formula, symmetry, case, theory, isomer shift (IS) at the Sn site relative to CaSnO3 or SnO2 [mm/s], Sn Mössbauer ΔE_Q [mm/s], principal EFG component V_zz at the Sn site [×10²¹ V/m²], EFG asymmetry parameter η at the Sn site
La6SnP4, Cmcm, 119Sn Mössbauer spectrum, r2SCAN+rVV10, 1.96, 0.20, 2.12, 0.99
Nb14SnSb, "Cmmm, no. 65", 119Sn Mössbauer parameters, r²SCAN, 1.51, 0.45, -4.92, 0.77